Simulation summary

Q: What does Buckingham (force field) give for titanium dioxide (P6222)?
A: The conventional cell volume is 192.6 Å³ and the number of formula units Z is 3.

Task: estimate the DFT (r2SCAN) result for Hf2In3B2 (P-6m2).
Answer: cell volume V (Z = 1) 126.7 Å³